compound & space group & method & remark & maximum-to-minimum directional phonon thermal conductivity ratio at room temperature from the r²SCAN functional & smallest principal value of the lattice thermal conductivity tensor at room temperature calculated with the r²SCAN functional [W/(m K)] & average κ$_{L}$ at room temperature (BTE, r2SCAN) [W/(m K)] \\
\hline
NiTiF6 & R-3 & Boltzmann equation in r²SCAN & without scattering by spins & 1.45 & 5.35 & 6.15 \\